DFT results

CaHg<sub>2</sub>As<sub>2</sub> in P-3m1 was studied in DFT (r2SCAN), where its unit-cell volume (Z = 1) equals 123.4 Å³ and its volume per atom equals 24.68 Å³.
ScGaN<sub>2</sub> in P2/m was studied in PET-MAD-S 1.6 (machine-learned potential), where its unit-cell volume equals 124.7 Å³ and its number of formula units Z equals 3.
Within DFT-LDA, GaAl<sub>2</sub>As<sub>3</sub> in P3m1 is found to have a unit-cell volume of 133.7 Å³ and a number of formula units Z of 1.
Within AM05, B2 NiAl in Pm-3m is found to have a unit-cell volume of 23.45 Å³ and a number of atoms in the cell of 2.
Within DFT (r2SCAN), Sr2ZnCd3Ge2Si2 in C2 is found to have a unit-cell volume of 446.0 Å³, a number of formula units Z of 2 and a volume per atom of 22.30 Å³.
Within hybrid DFT (HSE06), WSi5C6 in P3m1 is found to have a unit-cell volume of 128.3 Å³ and a number of formula units Z of 1.
ErNbC<sub>2</sub> in R-3m was studied in DFT (r2SCAN), where its unit-cell volume (hexagonal axes) equals 153.3 Å³ and its number of atoms in the cell equals 12.
Within r²SCAN+rVV10, CdI2-type nickel(IV) oxide is found to have a unit-cell volume of 28.72 Å³ and a number of atoms in the cell of 3.
Within HSE06+D3, SnP<sub>2</sub>Se<sub>3</sub>S<sub>3</sub> in R3 is found to have a unit-cell volume (hexagonal axes, Z = 3) of 623.2 Å³ and a volume per atom of 23.08 Å³.
Within hybrid DFT (HSE06), Sn<sub>2</sub>Si<sub>3</sub> in R3m is found to have a unit-cell volume (hexagonal axes) of 768.2 Å³ and a number of formula units Z of 6.
Nb<sub>2</sub>MoVO<sub>8</sub> in Cmm2 was studied in DFT (r2SCAN) (remark: not the ground state; doubtful), where its unit-cell volume (24 atoms) equals 268.2 Å³.
Within PBEsol+D3(BJ), CuAu I is found to have a unit-cell volume of 27.78 Å³ and a number of atoms in the cell of 2.